| Compound | Space group | Theory | Result |
|---|---|---|---|
| NaEr4Ge4 | Pnma, #62 | r²SCAN, harmonic | top of the phonon spectrum by r2SCAN 269 cm⁻¹; lowest phonon among the waves that double the cell (negative if imaginary) by r2SCAN 26 cm⁻¹; ratio of the lowest phonon gap's upper edge to its lower (1 if there is no gap) by r2SCAN 1.05; root-mean-square displacement of Ge along one axis at 0 K by r2SCAN 0.042 Å; mean frequency of Ge's vibrations by r2SCAN 151 cm⁻¹; mean force constant of Ge by r2SCAN 108 N/m |
| LaRh3Sb2 | C2/m | r²SCAN, harmonic | top of the phonon spectrum by r2SCAN 255 cm⁻¹; lowest phonon among the waves that double the cell (negative if imaginary) by r2SCAN 35 cm⁻¹; ratio of the lowest phonon gap's upper edge to its lower (1 if there is no gap) by r2SCAN 1.03; root-mean-square displacement of Sb along one axis at 0 K by r2SCAN 0.0333 Å; mean frequency of Sb's vibrations by r2SCAN 155 cm⁻¹; mean force constant of Sb by r2SCAN 197 N/m |